Simulation summary

Calculations on Cs2Sn2Cl3Br3 (space group Pmm2) with r2SCAN yield a volume of the conventional unit cell of 376.9 Å³ and a number of formula units Z of 1.
Calculations on Ba2TbInS5 (space group Cmc21) with r2SCAN+rVV10 yield a unit cell volume (36 atoms) of 956.2 Å³ and a volume per atom of 26.56 Å³.
Calculations on YSc2SiC (space group P4/mmm) with HSE06 yield a unit cell volume of 93.93 Å³ and a number of formula units Z of 1.
Calculations on AlTa (space group No. 156) with PET-OMAD-S (machine-learned potential) yield a unit cell volume (6 atoms) of 101.7 Å³.
Calculations on Ba4RhAg3 (space group No. 166) with r2SCAN yield a cell volume V (hexagonal axes) of 759.2 Å³, a number of formula units Z of 3 and a volume per atom of 31.63 Å³.
With PBE, we obtain for HfZrSi4 (space group F222) a unit cell volume of 395.0 Å³, a number of formula units Z of 4 and a volume per atom of 16.46 Å³.
With r2SCAN, we obtain for PbB6O10 (space group No. 5) a unit cell volume (34 atoms) of 388.3 Å³.
With r2SCAN, we obtain for Fe2HfN3 (space group No. 164) a cell volume of 70.80 Å³, a number of formula units Z of 1 and a volume per atom of 11.80 Å³.
Calculations on La2GeSiO7 (space group Cm) with r2SCAN yield a unit cell volume (Z = 2) of 335.8 Å³.
With r2SCAN+SOC, we obtain for Al7P4As3 (space group R3) a cell volume V (hexagonal axes, 42 atoms) of 903.4 Å³.
Calculations on Cd3HgSSe3 (space group No. 160) with Stillinger-Weber (force field) yield a cell volume (hexagonal axes) of 649.2 Å³ and a number of formula units Z of 3.
With r2SCAN, we obtain for Cu3Au2Zn3 (space group No. 47) a cell volume (8 atoms) of 110.6 Å³ and a volume per atom of 13.82 Å³.